Calculated properties

Task: estimate the r2SCAN+rVV10 result for tetragonal Rh2RbP2 (I4/mmm, #139).
Answer: total solar absorptance of a smooth, flat surface 61 %, LSPR quality factor −ε′/ε″ (λ = 1064 nm) 0.00, reflectance R at λ = 1064 nm 41 %, T_vis (daylight, 10 nm thick film) 43 % and reflectivity difference ΔR between polarisations at λ = 1064 nm 14 points

Q: What does r2SCAN+rVV10 give for orthorhombic I (Cmcm, #63)?
A: The total solar absorptance of a smooth, flat surface is 54 %, the LSPR quality factor −ε′/ε″ (λ = 633 nm) is 11.60 and the reflectance R at λ = 633 nm is 35 %.

Task: estimate the r²SCAN result for hexagonal InMg3 (P6_3/mmc, #194).
Answer: total solar absorptance of a smooth, flat surface 16 %, LSPR quality factor −ε′/ε″ (λ = 300 nm) 4.48, reflectance R at λ = 300 nm 87 % and T_vis (daylight, 10 nm thick film) 15 %

Q: What does r²SCAN give for Pd5ZnSe (P4/mmm)?
A: The total solar absorptance of a smooth, flat surface is 35 %, the LSPR quality factor −ε′/ε″ (λ = 633 nm) is 0.44, the reflectance R at λ = 633 nm is 65 %, the T_vis (daylight, 10 nm thick film) is 21 %, the reflectivity difference ΔR between polarisations at λ = 633 nm is 2 points and the avg. imaginary dielectric constant from band-to-band transitions (800–2500 nm) is 49.0.

Task: estimate the r²SCAN result for hexagonal In2Sr (P6_3/mmc, #194).
Answer: total solar absorptance of a smooth, flat surface 40 %, LSPR quality factor −ε′/ε″ (λ = 532 nm) 0.53, reflectance R at λ = 532 nm 68 %, T_vis (daylight, 10 nm thick film) 14 % and reflectivity difference ΔR between polarisations at λ = 532 nm 12 points

Task: estimate the r²SCAN result for cubic InLiSb (F-43m, #216).
Answer: total solar absorptance of a smooth, flat surface 55 %, LSPR quality factor −ε′/ε″ (λ = 250 nm) 1.05, reflectance R at λ = 250 nm 61 %, T_vis (daylight, 10 nm thick film) 24 %, reflectivity difference ΔR between polarisations at λ = 250 nm 0 points and ratio of the two largest principal plasma energies (smaller/larger) 1

Task: estimate the r²SCAN result for PtTe (R-3m).
Answer: total solar absorptance of a smooth, flat surface 36 %, LSPR quality factor −ε′/ε″ (λ = 633 nm) 0.27, reflectance R at λ = 633 nm 63 % and T_vis (daylight, 10 nm thick film) 24 %

Q: What does r²SCAN give for orthorhombic Cd2PtSr (Cmcm, #63)?
A: The total solar absorptance of a smooth, flat surface is 38 %, the LSPR quality factor −ε′/ε″ (λ = 633 nm) is 0.47, the reflectance R at λ = 633 nm is 64 %, the T_vis (daylight, 10 nm thick film) is 33 %, the reflectivity difference ΔR between polarisations at λ = 633 nm is 17 points and the avg. imaginary dielectric constant from band-to-band transitions (800–2500 nm) is 32.7.

Q: What does r²SCAN give for tetragonal GaInPt (P4/nmm, #129)?
A: The total solar absorptance of a smooth, flat surface is 24 %, the LSPR quality factor −ε′/ε″ (λ = 532 nm) is 1.06, the reflectance R at λ = 532 nm is 62 % and the T_vis (daylight, 10 nm thick film) is 49 %.

Q: What does r²SCAN give for tetragonal Sn2Pb4CaSr (P4/mmm, #123)?
A: The total solar absorptance of a smooth, flat surface is 18 %, the LSPR quality factor −ε′/ε″ (λ = 532 nm) is 1.88, the reflectance R at λ = 532 nm is 82 %, the T_vis (daylight, 10 nm thick film) is 22 % and the reflectivity difference ΔR between polarisations at λ = 532 nm is 2 points.

Q: What does r²SCAN give for cubic InPd3 (Pm-3m, #221)?
A: The total solar absorptance of a smooth, flat surface is 36 %, the LSPR quality factor −ε′/ε″ (λ = 532 nm) is 0.68, the reflectance R at λ = 532 nm is 66 %, the T_vis (daylight, 10 nm thick film) is 21 % and the reflectivity difference ΔR between polarisations at λ = 532 nm is 0 points.

Task: estimate the r2SCAN+rVV10 result for B2 InTe.
Answer: total solar absorptance of a smooth, flat surface 42 %, LSPR quality factor −ε′/ε″ (λ = 633 nm) 0.06, reflectance R at λ = 633 nm 46 %, T_vis (daylight, 10 nm thick film) 45 % and reflectivity difference ΔR between polarisations at λ = 633 nm 0 points